Computed values

[PBEsol] L12 Cu3Pd: enthalpy of formation = -0.1 eV/atom
[r2SCAN] Heusler GaLiPd2 (Fm-3m, No. 225): solar absorptance of a flat surface = 29 %, plasmonic quality factor −ε_1/ε_2 at 633 nm = 0.93, power reflection coefficient at 633 nm = 66 %, luminous transmittance in daylight (10 nm film) = 42 %, ΔR between polarizations at 633 nm = 0 points, ratio of the two largest principal plasma energies (smaller/larger) = 1
[r²SCAN+rVV10] Cl2Eu2Te (P-3m1, No. 164): average volume per atom = 30 Å^3/atom
[vdW-DF-cx] alpha-hafnium: ρ_0λ along c = 11.40 10⁻¹⁶ Ω m²
[r²SCAN linear response, mean field] NdFeN2 (P3121): linear-response MFA antiferromagnetic transition temperature T_N = 2445 K
[Slack's formula on r²SCAN's elastic constants] IrLaS3 (Cmcm, No. 63): lattice thermal conductivity at 300 K from the Slack model = 6.9 W/(m·K)
[PBE] Ga2NPV4 (P-3m1, No. 164), m/n superlattice, m = 1, n = 1: theoretical density = 6.066 g cm⁻³, average nearest-neighbor distance ⟨d_NN⟩ = 2.281 angstrom, lattice parameter a = 3.095 angstrom, lattice constant c = 12.81 angstrom, average distance d_avg from N to the 6 nearest atoms = 2.029 angstrom, average distance d_avg from P to the 6 nearest atoms = 2.275 angstrom
[GW (G0W0@PBEsol)] barium selenide (BaSe) (Fm-3m, No. 225), constrained to the BaS lattice: theoretical minimum vertical band gap = 3.078 eV; vs lab value: unstrained BaSe (NaCl type, Fm-3m): smallest direct gap = 3.66 eV (single crystal, 2 K, direct gap at X point)
[r²SCANh] Sr5Sn2As6 (Pbam): net spin moment = 0.0 Bohr magnetons per atom
[PBEsol] zinc blende ZnSe, +0.5% (001) biaxial strain (remark: doubtful): static dielectric constant κ = 10; vs lab value: unstrained ZnSe (F-43m): static permittivity = 9.2 (300 K)
[PBEsol] BInNP (P3m1, No. 156): B_0 = 136 GPa
[r²SCAN+U] Co2Fe2Li3O8 (C2/m, No. 12): net spin moment = 0.5 Bohr magnetons per atom
[r²SCAN+rVV10] Cl2PbTe2Tl (P21/m, No. 11): net spin moment = 0.0 Bohr magnetons per atom
[r2SCAN] O9Pb3Ti2Zr (Pmm2, No. 25), +3% (010) biaxial strain: strain along the (010) plane normal = -2.041 %
[r²SCAN+rVV10] BrCl2Sb (P21/m, No. 11): net spin moment = 0.0 Bohr magnetons per atom
[a learned potential, Reuss's bound at 300 K, on a structure that the potential relaxed and DFT didn't] CaPdPrZn3 (Cm, No. 8): MLIP-predicted bulk modulus (Reuss average) at 300 K = 58.7 GPa